Calculated properties

| crystal | symmetry | system | theory | remark | result |
|---|---|---|---|---|---|
| amorphous H35Si30N25O10 at 2.206 g/cm³ | - | - | r2SCAN+rVV10 | a learned potential made the glass; this method failed its lab check; its conductivities tend to be low | Allen–Feldman κ at 600 K 0.900 W/m-K |
| Zn₂Ni₆CN | P4/mmm | - | DFT-r2SCAN | - | intraband plasma frequency 3.20 eV; Fermi-surface rms average of vF 2.87 ×10⁵ m/s; bulk resistivity × electron mean free path 15.1 ×10⁻¹⁶ Ω m²; plasma frequency along the direction where it is lowest 2.89 eV; largest principal plasma frequency 3.35 eV; ρλ product along the best axis 13.5 ×10⁻¹⁶ Ω m² |
| TiSi₂(001) (Cmcm)/Na₂Se(111) junction | - | - | r2SCAN+rVV10 | - | minimum interfacial distance 2.82 Å; interface dipole 1.44 eV |
| ordered LaIn₀.₈Al₀.₂ | P4/mmm | - | DFT-r2SCAN | - | DOS at EF 0.40 per eV per atom |
| SnPbKBr₆ | P-31c | - | r2SCAN+rVV10 | - | cell volume per atom 36.4 Å^3/atom |
| bridgmanite (MgSiO₃) | - | point defect Va_O, 8d site (0.2, 0.55, 0.7), growth conditions most favorable to the defect | r2SCAN with HSE06 band edges | - | energy of defect formation with the Fermi level at the gap centre 1.96 eV |
| hexagonal BN(0001)/BAs(111)B heterojunction | - | - | r2SCAN+rVV10 with HSE06 band edges | - | valence-band edge of the film above that of the substrate -2.01 eV; conduction-band edge of the film above that of the substrate 1.75 eV |
| La2RhGa12 | P4/nbm | - | DFT-r2SCAN | - | cell volume per atom 19.4 Å^3/atom |
| Sr₂CuSe₂O₆Cl₂ | P2₁/c | - | DFT-HSE06 | - | calculated smallest direct gap 3.70 eV |
| Ta3CSe3 | - | neutral Ta vacancy in a sheet, 28-atom cell | DFT-r2SCAN | - | vertical height h between the lowest and highest atoms 5.900 Å; mean outward relaxation of the nearest neighbours around the defect 0.041 Å; maximum host-atom displacement Δr_max 0.168 Å |
| EuAsO2Br | P21/m | - | DFT-r2SCAN | - | mean Bader atomic volume of europium 19.6 Å³; mean Bader atomic volume of arsenic 16.8 Å³; mean Bader atomic volume of oxygen 14.1 Å³; mean Bader atomic volume of bromine 38.4 Å³ |
| Ba2RhCuZn6 | Fm-3m | - | DFT-r2SCAN | - | NN Cu–Zn separation 2.38 Å; NN Rh–Zn separation 2.43 Å; NN Ba–Zn separation 3.40 Å |
| Cu₂Mg₄Y₃ | C2/m | - | DFT-r2SCAN | - | Im ε_inter at ħω = 3 eV 8.3; Im ε_inter at ħω = 5 eV 5.1 |
| ZnRhF6 | P3 | - | SevenNet-0 (machine-learned potential) | - | formation energy per atom -1.71 eV/atom |
| VAs3O9 | Cc | - | DFT-HSE06 | - | calculated smallest direct gap 3.43 eV |
| Co₂YLaGe₂C | Cm | - | DFT-r2SCAN | - | cell volume per atom 17.2 Å^3/atom |